* vanadium nickel silicide (V2NiSi2) in P4/mbm: PET-OMat-S (machine-learned potential) lowest optical phonon at the zone centre (negative if imaginary) 68.15 cm⁻¹
* scheelite-type ScLiF4: DFT-HSE06 theoretical band gap 8.8 eV
* NaGaThCl6 in P42nm: r²SCAN+rVV10 mean Bader charge (Na) 0.89 e, mean Bader charge (Ga) 0.78 e, mean Bader charge (Th) 2.63 e, mean Bader charge (Cl) -0.72 e
* Yb4Al6PoO12 in I-43m: DFT-r2SCAN energy above hull 9 meV/atom, cohesive energy 6.00 eV/atom, density 5.37 g/cm³, formation energy with spin-orbit coupling -3.109 eV/atom
* scandium copper indium oxide (Sc2CuInO5) in P3m1: r²SCAN+rVV10 density 5.290 g/cm³, mean distance to the nearest neighbour 2.089 Å, lattice constant a 3.253 Å, lattice constant c 11.93 Å, mean distance from the In site to its 3 nearest neighbours 2.112 Å
* La8RuRh2 in C2/m, 99Ru Mössbauer spectrum: DFT-r2SCAN isomer shift against Ru metal (Ru) 0.29 mm/s, quadrupole coupling (Ru) -0.46 mm/s, field gradient Vzz (Ru) -5.95 ×10²¹ V/m², field gradient's asymmetry (Ru) 0.59
* SrGe7P12 in R-3: DFT-r2SCAN nearest neighbours (P–P) 2.20 Å, nearest neighbours (Ge–P) 2.30 Å, nearest neighbours (Sr–P) 3.47 Å
* Y-Pd-Au compound YPd6Au5 in Cmmm: DFT-r2SCAN wavelength (dip in reflectance) 500 nm, reflectance (dip in reflectance) 52 %